crystal & space group & system & method & result \\
\hline
monoclinic Cs2KInF4 & Cm & - & GGA-PBEsol & bulk modulus B0 18 GPa \\
tetragonal TiTa5Pt2 & P-4m2 & neutral vacancy on the titanium sublattice (V_Ti), 32-atom cell & HSE03 & DOS near EF (about ±0.4 eV) 0.584 states/eV per atom \\
trigonal Li3Te2 & P-3m1 & - & PBEsol+D3(BJ) & mean atomic volume 21.2 A^3/atom \\
krieselite (Al2GeO4F2) & - & substitutional chlorine impurity at the oxygen site (Cl_O), site 4c at 0.03 0.25 0.28 & HSE & E(+/0) - E_VBM 4.70 eV; E_CBM - E(+/0) 1.76 eV; E(0/-) - E_VBM 5.08 eV; E_CBM - E(0/-) 1.39 eV \\
triclinic C15H16N2 & P-1 & - & r2SCAN+rVV10 & electron effective mass 2.20 m0 \\
Ba4GaTaO8 & Cmmm & - & HSE & high-frequency dielectric constant ε∞ 3.95; RI 1.99; double refraction 0.011; reflectance in the transparent region below the gap 0.109; electronic polarizability 26.0 Å³ per formula unit \\
Ir4P4Te3S & R3 & - & HSE & lattice parameter a 8.367 Å; lattice constant c 10.40 Å; ρ_calc 10.33 g cm⁻³; ⟨dNN⟩ 2.378 Å; shortest Ir nearest-neighbour distance 2.365 Å; distance from iridium to the furthest atom in its first coordination sphere 2.597 Å \\
tetragonal MgZnIn4Ge2N8 & P-4 & - & r2SCANh & ΔEf -0.28 eV per atom \\